r2SCAN predicts that Co2NiCuN (space group P4/mmm, tetragonal) has an interband ε2 (3 eV) of 9.9 and an interband ε2 (5 eV) of 10.
r2SCAN gives EuMn4Al8 (space group I4/mmm, tetragonal) an interband ε2 (3 eV) of 16 and an interband ε2 (5 eV) of 10.
r2SCAN gives Ra3Bi2MgO9 (space group P-3m1, trigonal) an interband ε2 (3 eV) of 1.2 and an interband ε2 (5 eV) of 2.0.
r2SCAN gives MnCo3H4 (space group Pm-3m, cubic) an interband ε2 (3 eV) of 12 and an interband ε2 (5 eV) of 4.8.
r2SCAN gives La3Pt4 (space group R-3, rhombohedral) an interband ε2 (0.5 eV) of 59, an interband ε2 (0.75 eV) of 36, an interband ε2 (1 eV) of 30, an interband ε2 (1.25 eV) of 25, an interband ε2 (1.5 eV) of 22 and an interband ε2 (2 eV) of 21.
r2SCAN predicts that BaPt2In2 (space group I4/mmm) has an interband ε2 (3 eV) of 9.6 and an interband ε2 (5 eV) of 4.8.
r2SCAN predicts that Fe5Cu (space group Cmmm) has an interband ε2 (0.5 eV) of 45, an interband ε2 (0.75 eV) of 26, an interband ε2 (1 eV) of 30, an interband ε2 (1.25 eV) of 22, an interband ε2 (1.5 eV) of 17 and an interband ε2 (2 eV) of 17.
r2SCAN predicts that Ca2Pt4Ge3P (space group P-4m2, tetragonal) has an interband ε2 (0.5 eV) of 66, an interband ε2 (0.75 eV) of 44, an interband ε2 (1 eV) of 30, an interband ε2 (1.25 eV) of 27, an interband ε2 (1.5 eV) of 23 and an interband ε2 (2 eV) of 13.
r2SCAN gives YNi2Al3 (space group P6/mmm, hexagonal) an interband ε2 (0.5 eV) of 86, an interband ε2 (0.75 eV) of 57, an interband ε2 (1 eV) of 34, an interband ε2 (1.25 eV) of 21, an interband ε2 (1.5 eV) of 14 and an interband ε2 (2 eV) of 14.
r2SCAN predicts that Rh12IrPt3 (space group P4/mmm, tetragonal) has an interband ε2 (0.5 eV) of 120, an interband ε2 (0.75 eV) of 72, an interband ε2 (1 eV) of 58, an interband ε2 (1.25 eV) of 50, an interband ε2 (1.5 eV) of 44 and an interband ε2 (2 eV) of 29.
r2SCAN predicts that MgRh3Ge7 (space group R-3c, rhombohedral) has an interband ε2 (0.5 eV) of 41, an interband ε2 (0.75 eV) of 29, an interband ε2 (1 eV) of 35, an interband ε2 (1.25 eV) of 31, an interband ε2 (1.5 eV) of 30 and an interband ε2 (2 eV) of 25.
r2SCAN gives BaGaAl (space group C2, monoclinic) an interband ε2 (3 eV) of 15 and an interband ε2 (5 eV) of 4.9.
r2SCAN predicts that ZrNbSnC (space group P-3m1, trigonal) has an interband ε2 (3 eV) of 15 and an interband ε2 (5 eV) of 12.
r2SCAN predicts that Ta4Nb3Re (space group P4/mmm) has an interband ε2 (0.5 eV) of 74, an interband ε2 (0.75 eV) of 28, an interband ε2 (1 eV) of 20, an interband ε2 (1.25 eV) of 16, an interband ε2 (1.5 eV) of 16 and an interband ε2 (2 eV) of 17.
r2SCAN gives Sc5TiNi6 (space group Immm, orthorhombic) an interband ε2 (0.5 eV) of 34, an interband ε2 (0.75 eV) of 21, an interband ε2 (1 eV) of 20, an interband ε2 (1.25 eV) of 12, an interband ε2 (1.5 eV) of 9.6 and an interband ε2 (2 eV) of 8.8.
r2SCAN gives MgV4GaC2 (space group P-6m2) an interband ε2 (3 eV) of 15 and an interband ε2 (5 eV) of 12.